SrZrO3 (space group R-3m)
functional: r2SCAN
cell volume (hexagonal axes, 90 atoms): 1788 Å³
volume per atom: 19.87 Å³

Cu15Al4Sn (space group P4/mmm, no. 123)
functional: r2SCAN
unit cell volume (Z = 1): 249.2 Å³

Li3CrF6 (space group Pna21)
functional: PBE0
cell volume V (Z = 4): 402.4 Å³
volume per atom: 10.06 Å³

LiCaI3 (space group P2_1/m, no. 11)
functional: r2SCAN+rVV10
volume of the conventional unit cell (10 atoms): 370.2 Å³
volume per atom: 37.02 Å³

monoclinic Co4Al13 (space group C2/m, no. 12)
functional: r2SCAN
unit-cell volume: 1430 Å³
number of formula units Z: 6
volume per atom: 14.02 Å³

kagome Fe3Sn2
functional: revPBE
cell volume V (hexagonal axes, Z = 6): 498.0 Å³
volume per atom: 16.60 Å³

CuZnAlSe3 (space group Cm, no. 8)
functional: MACE-MPA-0 (machine-learned potential)
cell volume: 549.3 Å³
number of formula units Z: 4

ZnSi2C2 (space group R-3m, no. 166)
functional: HSE06
unit cell volume (hexagonal axes): 187.5 Å³
number of atoms in the cell: 15

BAl3PSb3 (space group R3m, no. 160)
functional: HSE06
volume of the conventional unit cell (hexagonal axes): 596.8 Å³
number of formula units Z: 3

YbReN3 (space group C2/c, no. 15)
functional: r2SCAN
unit cell volume (Z = 8): 593.6 Å³

FeTe2 (space group P6_3/mmc, no. 194)
functional: LDA
unit-cell volume (6 atoms): 138.5 Å³

CsK2MoS4 (space group Fmm2, no. 42)
functional: r2SCAN+rVV10
unit cell volume (Z = 4): 975.0 Å³

YCd2SbO6 (space group R3, no. 146)
functional: SevenNet-0 (machine-learned potential)
volume of the conventional unit cell (hexagonal axes, Z = 3): 410.7 Å³
volume per atom: 13.69 Å³

cubic LaGaO3
functional: PBE
unit cell volume: 60.06 Å³
number of atoms in the cell: 5
volume per atom: 12.01 Å³

MnCr2O4 (space group Fd-3m, no. 227)
functional: MACE-MPA-0 (machine-learned potential)
unit cell volume (Z = 8): 636.5 Å³

RbCd(CO3)F (space group P-6m2)
functional: r2SCAN
volume of the unit cell (Z = 1): 102.1 Å³
volume per atom: 14.59 Å³

HfTiNS (space group P-3m1)
functional: r2SCAN+SOC
cell volume V: 106.5 Å³
number of atoms in the cell: 8

InSe (space group I-42d, no. 122)
functional: vdW-DF3-opt2
conventional cell volume: 476.5 Å³
number of atoms in the cell: 16

ZrTi3Pt4Pd8 (space group I4/mmm, no. 139)
functional: r2SCAN+SOC
unit-cell volume (32 atoms): 484.6 Å³

C2H14F2Fe2N2O10S2 (space group P-1, no. 2)
functional: r2SCAN+U+rVV10
volume of the unit cell: 297.5 Å³
number of atoms in the cell: 34
volume per atom: 8.750 Å³

Cd6Te5Se (space group Cm, no. 8)
functional: HSE06
unit cell volume: 821.7 Å³
number of formula units Z: 2

SnGeSi (space group Imm2)
functional: r2SCAN+SOC
unit cell volume: 306.6 Å³
number of formula units Z: 4
volume per atom: 25.55 Å³

ScHfPt6 (space group R-3m, no. 166)
functional: r2SCAN
unit cell volume (hexagonal axes, Z = 6): 763.2 Å³

YbAu2In (space group Fm-3m, no. 225)
functional: PBEsol
remark: doubtful
cell volume (16 atoms): 318.3 Å³

Na2GeTeO6 (space group R3, no. 146)
functional: r2SCAN
unit cell volume (hexagonal axes): 359.4 Å³
number of formula units Z: 3

BaCd3Te4 (space group Cmmm, no. 65)
functional: r2SCAN
unit cell volume: 512.2 Å³
number of atoms in the cell: 16

InGaAsP (space group P3m1, no. 156)
functional: PBE
conventional cell volume: 100.4 Å³
number of atoms in the cell: 4

Sr2NiO3Cl (space group P4/nmm, no. 129)
functional: PBEsol
unit cell volume (14 atoms): 208.1 Å³

CuAl2 (space group P4/mmm)
functional: PBEsol
cell volume: 47.48 Å³
number of atoms in the cell: 3
volume per atom: 15.83 Å³

C10H21NO7 (space group P2_1, no. 4)
functional: r2SCAN+rVV10
volume of the unit cell: 613.9 Å³
number of formula units Z: 2

Ta2Au (space group P4_2/mnm, no. 136)
functional: r2SCAN
cell volume V (Z = 10): 525.9 Å³

LiAuGa (space group P63/mmc)
functional: r2SCAN
unit cell volume (Z = 2): 96.48 Å³